Simulation summary

chalcopyrite NaPN2 (I-42d) by r²SCANh → theoretical band gap 6.10 eV
vanadium dioxide fluoride (VO2F) (P1) by r²SCANh → theoretical band gap 3.20 eV
Ca2Sn3O8 (R-3m) by DFT-r2SCAN → theoretical band gap 3.07 eV
CaY2SnO6 (R3), biaxial ε_∥ = +1.5%, (10-10) plane by B3PW91 → theoretical band gap 5.49 eV
Fe10OF19 (Amm2) by DFT-HSE06 → theoretical band gap 0.96 eV
lanthanum indium oxide (LaInO3) (P63/mmc) by DFT-HSE06 → theoretical band gap 3.67 eV
calcium disulfate (CaS2O7) (P-1) by DFT-HSE06 → theoretical band gap 7.68 eV
YZrIn (I4mm) by DFT-r2SCAN → theoretical band gap 0.00 eV
LuZn2Ga (Cmcm) by mBEEF → theoretical band gap 0.00 eV
C18H24CuN2O16S2 (P-1) by DFT-HSE06 → theoretical band gap 4.22 eV
CdIn2GeSbAs3 (Cm) by DFT-r2SCAN (remark: doubtful: the gap is so narrow that the bands may be crossed or inverted) → theoretical band gap 0.04 eV
MgGe2O5 (C2/c) by DFT-r2SCAN → theoretical band gap 3.29 eV